Simulation summary

| compound | symmetry | method | volume of the conventional unit cell [Å³] | number of atoms in the cell |
|---|---|---|---|---|
| Sc10Zr5Ru10Ag9Si | #79 | r2SCAN | 1231 | 70 |